First-principles data

crystal	symmetry	theory	E(VB) − E(VB−1) [eV]
trigonal BaNbVO6	P3	r²SCAN	0.13
monoclinic ordered Cs0.5Rb0.5IO3	Pm	r²SCAN	0.60
monoclinic RbCN3O6	P21/c	r²SCAN	0.00
monoclinic FrSc5S8	C2/m	r²SCAN	0.00
rhombohedral BaCaPBr	R3m	r²SCAN+rVV10	0.00
triclinic BaAg2SnTe3Se	P1	r²SCAN+rVV10	0.93
monoclinic C11H9AgCl4N2O2	P21	r²SCAN+rVV10	0.32
triclinic C15H14BrNO4	P1	r²SCAN+rVV10	0.10
monoclinic TeS2 (tellurium disulfide)	C2	r²SCAN+rVV10	0.93
hexagonal LaZn3P3	P63/m	r²SCAN	0.42
orthorhombic SrAgScTe3	Pnma	r²SCAN+rVV10	0.11
orthorhombic Ba4PtTi2O10	Cmce	r²SCAN	0.00